{"compound": "Tl(NH3)2Cl", "space_group": "C2/c", "method": "r2SCAN+rVV10", "m_e* along b [m0]": 1.4, "effective mass of electrons in the [10−1] direction [m0]": 1.6, "effective electron mass at 26° to the [101] direction [m0]": 2.2}
{"compound": "La2PdAu3Ge4", "space_group": "P4mm", "system": "(112) surface, ending in half a plane of Au over PdGe", "method": "r2SCAN", "work function Φ [eV]": 4.1}
{"compound": "RbDyCdBr6", "space_group": "#163", "method": "r2SCAN+rVV10", "Cd–Br nearest-neighbor distance [Å]": 2.78, "Dy–Br nearest-neighbor distance [Å]": 2.79, "Rb–Br nearest-neighbor distance [Å]": 3.37}
{"compound": "ScRu2Ga", "space_group": "P4/mmm", "method": "r2SCAN", "modulus of rigidity [GPa]": 79.1, "elastic modulus [GPa]": 207, "Poisson coefficient": 0.31, "theoretical density [g/cc]": 8.79, "hydrostatic bulk modulus [GPa]": 178, "A_U": 0.04}
{"compound": "LaMgPdAg", "space_group": "#160", "method": "r2SCAN", "electric field gradient V_zz at La [×10²¹ V/m²]": -6.13, "quadrupole asymmetry parameter for lanthanum": 0.00, "La quadrupolar coupling constant C_Q (absolute value) [MHz]": 30.5, "max. NQR freq. (La) [MHz]": 6.54, "electric field gradient V_zz at Mg [×10²¹ V/m²]": 2.41, "quadrupole asymmetry parameter for magnesium": 0.00}
{"compound": "silicon dioxide (SiO2)", "space_group": "#74", "method": "r2SCAN", "energy offset between the first and second valence bands [eV]": 0.12}
{"compound": "carbon diselenide (CSe2)", "space_group": "#136", "method": "HSE06+D3", "calculated E_gap [eV]": 3.3}
{"compound": "hcp gadolinium metal", "method": "r2SCAN", "K_0 [GPa]": 38, "experimental value": "bulk modulus 39.1 GPa (hcp)"}
{"compound": "amorphous Se-Si-Te (33 at.% Si and 10 at.% Te, balance Se)", "method": "r2SCAN", "remark": "a learned potential made the glass", "ε_s": 6.321}
{"compound": "NiAlTe", "space_group": "#160", "method": "r2SCAN+rVV10", "elastic modulus c11 [GPa]": 163, "elastic modulus c12 [GPa]": 52.3, "elastic modulus c13 [GPa]": 11.3, "elastic modulus c33 [GPa]": 50.2, "elastic modulus c44 [GPa]": 11.7, "elastic modulus c14 [GPa]": 2.4}
{"compound": "CuRhO3", "space_group": "#65", "method": "HSE06", "maximum magnitude of the atomic-sphere moment μ(Cu) [Bohr magnetons]": 0.76, "maximum magnitude of the atomic-sphere moment μ(Rh) [Bohr magnetons]": 0.29, "maximum magnitude of the atomic-sphere moment μ(O) [Bohr magnetons]": 0.14}
{"compound": "CuFeRh2O5", "space_group": "#187", "method": "r2SCAN+U", "calculated smallest valence-to-conduction band separation at the same k-point [eV]": 0.49}
{"compound": "ScVO4", "space_group": "P2/c", "system": "at 3 GPa", "method": "PBEsol", "ε_s": 29}
{"compound": "Ba2In6Sn", "space_group": "#164", "method": "r2SCAN", "occupation n_5s per Sn atom": 1.4, "band center ε_5s − E_F of occupied Sn states [eV]": -7.38, "occupation n_5p per Sn atom": 2.8, "band center ε_5p − E_F of occupied Sn states [eV]": -2.88}
{"compound": "MgPt7In2P2", "space_group": "#139", "method": "r2SCAN", "hyperbolic bandwidth [eV]": 0.00, "average imaginary part of the interband relative permittivity (800–2500 nm)": 52}
{"compound": "SrLa2Mn6Ge6", "space_group": "I4/mmm", "method": "r2SCAN+DMFT at 600 K with a fixed double counting, paramagnetic, from the conductivity under 0.5 eV", "DMFT plasma energy from the partial conductivity sum rule with a cutoff of 0.5 eV [eV]": 2.77}
{"compound": "Ca3Ge2P4", "space_group": "#14", "system": "C substituting for P, Wyck. 4e, frac. coords [0.04, 0.69, 0.22]", "method": "HSE06", "remark": "further charges may be stable", "(+/0) thermodynamic transition level above the valence band edge [eV]": 0.10, "(+/0) thermodynamic transition level below the conduction band edge [eV]": 1.27, "(0/-) thermodynamic transition level above the valence band edge [eV]": 0.14, "(0/-) thermodynamic transition level below the conduction band edge [eV]": 1.23}
{"compound": "Ca2Zn2Ga", "space_group": "#15", "method": "r2SCAN", "electric field gradient V_zz at Ca [×10²¹ V/m²]": 1.83, "quadrupole asymmetry parameter for calcium": 0.63, "Ca quadrupolar coupling constant C_Q (absolute value) [MHz]": 1.81, "max. NQR freq. (Ca) [MHz]": 0.371, "electric field gradient V_zz at Zn [×10²¹ V/m²]": 2.61, "quadrupole asymmetry parameter for zinc": 0.58}
{"compound": "Ba6RhP", "space_group": "#148", "method": "r2SCAN", "number of interstitial electrons per formula unit": 0.12}
{"compound": "Na3RuO5", "space_group": "P3121", "method": "r2SCAN", "E_above_hull [meV atom⁻¹]": 20, "E_coh [eV atom⁻¹]": 4.04, "theoretical density [g/cc]": 3.58}
{"compound": "Ti3Pd2Cu2As4", "space_group": "#6", "method": "r2SCAN", "magnetic moment [Bohr magnetons per atom]": 0.0}
{"compound": "HfIr2Zn", "space_group": "#225", "method": "PBEsol", "λ": 0.048, "300 K electron mean free path [nm]": 68.56}
{"compound": "La2MgGaS5", "space_group": "#36", "method": "r2SCAN", "occupation n_3p per S atom": 4.7, "band center ε_3p − E_F of occupied S states [eV]": -4.70}
{"compound": "In6BSb7", "space_group": "#146", "method": "r2SCAN", "softest optical mode frequency at q = 0 (negative if unstable) [cm⁻¹]": 47.07}